Q: What does r²SCAN give for SrMgPt (space group P4/nmm)?
A: The resistivity times mean free path along worst axis is 38.6 ×10⁻¹⁶ Ω m².

Q: What does r²SCAN give for Mg2Ag5Al5 (space group Pmmm)?
A: The resistivity times mean free path along worst axis is 18.8 ×10⁻¹⁶ Ω m².

Task: estimate the r²SCAN result for YIrSn3 (space group I4mm).
Answer: resistivity times mean free path along worst axis 34.0 ×10⁻¹⁶ Ω m²

Task: estimate the r²SCAN result for LaMg2Ge (space group P4/mmm).
Answer: resistivity times mean free path along worst axis 16.5 ×10⁻¹⁶ Ω m²

Task: estimate the r²SCAN result for Dy2Ni3B6 (space group Cmmm).
Answer: resistivity times mean free path along worst axis 24.7 ×10⁻¹⁶ Ω m² and spin polarisation of current 8 %

Task: estimate the r²SCAN result for Sr2Pt2Ag (space group C2/c).
Answer: resistivity times mean free path along worst axis 37.5 ×10⁻¹⁶ Ω m²

Q: What does r²SCAN give for ordered CuTe0.25S0.75 (space group Pmn21)?
A: The resistivity times mean free path along worst axis is 20.2 ×10⁻¹⁶ Ω m².

Task: estimate the r²SCAN result for ZrZnIn (space group Cmmm).
Answer: resistivity times mean free path along worst axis 29.5 ×10⁻¹⁶ Ω m²

Task: estimate the r²SCAN result for Sc3Ni3Si (space group C2/m).
Answer: resistivity times mean free path along worst axis 39.7 ×10⁻¹⁶ Ω m²

Q: What does r²SCAN give for Li2Au5Cd (space group I4/mmm)?
A: The resistivity times mean free path along worst axis is 10.5 ×10⁻¹⁶ Ω m².

Task: estimate the r²SCAN result for Sr2Cu2Ag (space group Immm).
Answer: resistivity times mean free path along worst axis 29.0 ×10⁻¹⁶ Ω m²

Q: What does r²SCAN give for Ca3Cu8Sn4 (space group P63mc)?
A: The resistivity times mean free path along worst axis is 32.5 ×10⁻¹⁶ Ω m².